DFT results

Task: estimate the r2SCAN result for Au3InGa2 (P21/m).
Answer: ρλ figure of merit along the worst transport axis 16.2 ×10⁻¹⁶ Ω m²

Q: What does r2SCAN+rVV10 give for orthorhombic YGe3(001)/cubic BAs(111)B (remark: this method failed a lab check: work of separation)?
A: The work of separation per unit area is 1.79 J/m^2.

Task: estimate the r2SCAN result for the (101) Ga8FeY2 surface (#123) (top layer half a plane of Ga, then Ga and Y).
Answer: γ_surf 1.18 J/m^2

Task: estimate the r2SCAN result for GaMg16Ba2 (#160).
Answer: minimum Mg–Ga interatomic distance 2.90 Å, Mg–Mg nearest-neighbor distance 3.02 Å, minimum Ba–Ga interatomic distance 3.55 Å and minimum Ba–Mg interatomic distance 3.75 Å

Task: estimate the r2SCAN result for PtSrGe2Si (#107).
Answer: magnitude of C_Q(Ge) 47.6 MHz, max. NQR freq. (Ge) 7.73 MHz, silicon electric field gradient (V_zz) -3.59 ×10²¹ V/m² and asymmetry parameter η of the Si EFG tensor 0.00

Task: estimate the HSE06 result for LuYLa2O6 (#6).
Answer: calculated E_g (direct) 5.694 eV

Q: What does PBEsol+DMFT give for Al2AgPd6 (#69)?
A: The calculated E_g is 0.00 eV.

Q: What does r2SCAN, intrinsic part, bands filled at 300 K give for Bi2CaBa2 (#62)?
A: The spin Hall conductivity (r2SCAN) is -6 ħ/e S/cm and the collinear spin Hall conductivity from r2SCAN with spins parallel to the spin current is 3 ħ/e S/cm.